Computed values

Calculations on LuMgPdIn4 [P4/mmm] with PBEsol yield a net magnetic moment per f.u. of 0.00 μB.
With r2SCAN+D4, we obtain for TiO(SO4) [Cmcm] a net magnetic moment per f.u. of 0.00 μB.
With LDA+U, we obtain for CoBi2GeO6 [R3] (remark: another spin order may be lower) a net magnetic moment per f.u. of 3.0 μB.
Calculations on Sc5O2 [C2/c] with r2SCAN yield a net magnetic moment per f.u. of 0.00 μB.
With r2SCAN, we obtain for LiUN2 [I4_1/amd] a net magnetic moment per f.u. of 0.00 μB.
With HSE06, we obtain for CoNiAgCu [Pmm2] (remark: another spin order may be lower) a net magnetic moment per f.u. of 3.03 μB.
With r2SCAN, we obtain for Ti6TlB11 [R-3m] a net magnetic moment per f.u. of 0.00 μB.
With r2SCAN, we obtain for Li6MgI8 [Fm-3m] a net magnetic moment per f.u. of 0.00 μB.